Computed values

With revTPSS, we obtain for Na₂GeBr₃Cl (Amm2) a unit cell volume (Z = 2) of 395.1 Å³ and a volume per atom of 28.22 Å³.

With DFT-PBEsol, we obtain for V4W4Sn (Imm2) a unit cell volume of 270.1 Å³, a number of formula units Z of 2 and a volume per atom of 15.01 Å³.

Calculations on NdCd3P3 (P63/mmc) with DFT-r2SCAN yield a unit cell volume (Z = 2) of 334.6 Å³.

With r2SCAN+U, we obtain for Li₃Mg₅Ti₁₄Si₂O₃₂ (P1) a unit cell volume (Z = 1) of 604.2 Å³ and a volume per atom of 10.79 Å³.

With DFT (LDA), we obtain for TaNb₃C₄ (P6̄m2) a unit cell volume of 102.0 Å³ and a number of atoms in the cell of 8.

With HISS, we obtain for MgYAu₂ (Fm3̄m) a unit cell volume of 331.7 Å³ and a number of formula units Z of 4.

Calculations on Zr₆RuPd₂ (I4/mcm) with DFT-r2SCAN yield a unit cell volume (Z = 4) of 722.5 Å³ and a volume per atom of 20.07 Å³.

With r2SCAN+U, we obtain for orthorhombic BiCrO₃ a unit cell volume of 233.2 Å³ and a number of atoms in the cell of 20.

With DFT-PBEsol, we obtain for GeScSbSe4 (I-4m2) a unit cell volume (Z = 2) of 339.4 Å³.

Calculations on CrRuP (P-62m) with DFT-r2SCAN yield a unit cell volume (Z = 3) of 119.2 Å³.

With DFT-r2SCAN, we obtain for Ag₂CdGeSSe₃ (Cm) a unit cell volume (Z = 2) of 408.0 Å³ and a volume per atom of 25.50 Å³.

Calculations on La₂Ag₂SbP (P6̄m2) with PET-OMat-S (machine-learned potential) yield a unit cell volume of 149.0 Å³ and a number of atoms in the cell of 6.